We ran r²SCAN+U on Nb2Ti2BaO6 [No. 123] and found that its absorption of a small sphere in water (400 to 700 nm) is 21 μm²/μm³ and its absorption of a small sphere in water (700 to 1350 nm) is 8.3 μm²/μm³.

We ran HSE06 on Cl on O's site in Au2(Se2O5)(SeO3)2 [C2/c] (site 8f at 0.13 0.05 0.75) (remark: further charges may be stable) and found that its transition level above valence band (+1/0) is 2.21 eV and its transition level below conduction band (+1/0) is 0.77 eV.

When LaBa [No. 187] is calculated with BLYP (remark: doubtful), the mean Fermi velocity is 2.061 10⁵ m/s.

We ran r2SCAN on Rh3GdB2 [No. 191] and found that its field gradient Vzz (B) is -0.21 ×10²¹ V/m², its field gradient's asymmetry (B) is 0.00, its quadrupole coupling size (B) is 0.210 MHz and its highest NQR line (B) is 0.105 MHz.

We ran r2SCAN on NiFe4Nb [No. 216] and found that its magnetic moment is 1.50 μB per atom.

When Au4Mg2Y3 [No. 38] is calculated with r2SCAN, the reflectance (450 nm) is 54 %, the reflectance (550 nm) is 60 %, the reflectance (633 nm) is 58 % and the reflectance (650 nm) is 57 %.

When In4LaBa2B4N4 [No. 187] is calculated with PBEsol, the shear modulus is 38 GPa and the Young's modulus is 95 GPa.

When O vacancy in SrBi2Ta2O9 [Aea2] (site 4a at 0 0 0.49, in the growth that favours it most) is calculated with r²SCAN with HSE06 band edges (remark: further charges may be stable; By its imaginary polar vibration the perfect crystal would distort at 0 K, and these numbers are for the undistorted form), the formation energy with Fermi level in mid gap is -0.33 eV.